the junction between β-Al0.75Ga1.25O3 and β-Al0.5In0.25Ga1.25O3 on β-Al0.5In0.25Ga1.25O3(−201) was studied in a dielectric-dependent hybrid + spin-orbit coupling (remark: this method failed a lab check: barrier for holes), where its hole barrier from the first layer into the second equals -0.248 eV.
Within DFT (r2SCAN), Y4NiB14 (space group P4/mnc) is found to have a bulk modulus of 188 GPa.
trigonal NaPbMgCl6 (space group P-31c) was studied in r2SCAN+rVV10 shifted to the HSE06 gap, where its calculated onset above band gap equals 1.35 eV, its onset of direct absorption at 10 per μm equals 2.53 eV, its direct absorption at 589 nm equals 1.5 per μm and its efficiency of an ideal solar cell 0.5 μm thick by direct absorption equals 5.3 %.
monoclinic SrSnBi4 (space group C2/m) was studied in r2SCAN+rVV10, where its field gradient Vzz (Sr) equals 2.50 ×10²¹ V/m², its field gradient's asymmetry (Sr) equals 0.87, its quadrupole coupling size (Sr) equals 18.4 MHz, its highest NQR line (Sr) equals 2.88 MHz, its field gradient Vzz (Sn) equals -8.27 ×10²¹ V/m² and its field gradient's asymmetry (Sn) equals 0.04.